DFT results

Calculations on p-type carriers in beta-BiTaO$_4$ with HSE06 + spin-orbit coupling yield a thermopower at 600 K for a doping level of 1e+18 cm⁻³ of 663 μV K⁻¹, a thermopower at 600 K for a doping level of 1e+19 cm⁻³ of 464 μV K⁻¹, a thermopower at 600 K for a doping level of 1e+20 cm⁻³ of 267 μV K⁻¹ and a thermopower at 600 K for a doping level of 1e+21 cm⁻³ of 86 μV K⁻¹.